Calculated properties

When CaGe3S4 in Cmcm is calculated with r2SCAN, the energy separation between the two highest valence bands is 0.38 eV. We ran r²SCAN+rVV10 on RbLaSiSe4 in P2_1 and found that its energy separation between the two highest valence bands is 0.12 eV.